Simulation summary

With DFT-r2SCAN, we obtain for orthorhombic ZnSiN2 a switching energy barrier ΔE (upper limit) of 386 meV/atom, an upper limit on the intrinsic ferroelectric switching field Esw of 70.0 MV/cm and an energy of the nonpolar reference structure relative to the polar phase of 386 meV/atom. With DFT-r2SCAN, we obtain for MgZn3W4O16 in P2, no. 3 a switching energy barrier ΔE (upper limit) of 126 meV/atom, a potential-well depth of the polar phase (upper limit) of 126 meV/atom and an energy of the nonpolar reference structure relative to the polar phase of 126 meV/atom. Calculations on SrGe6N8 in Imm2, no. 44 with DFT-r2SCAN yield a switching energy barrier ΔE (upper limit) of 327 meV/atom, an upper limit on the intrinsic ferroelectric switching field Esw of 61.8 MV/cm and an energy of the nonpolar reference structure relative to the polar phase of 327 meV/atom. Calculations on InTaO4 in Pnc2, no. 30 with DFT-r2SCAN yield a switching energy barrier ΔE (upper limit) of 78.7 meV/atom, a potential-well depth of the polar phase (upper limit) of 78.7 meV/atom, an upper limit on the intrinsic ferroelectric switching field Esw of 219 MV/cm and an energy of the nonpolar reference structure relative to the polar phase of 78.7 meV/atom.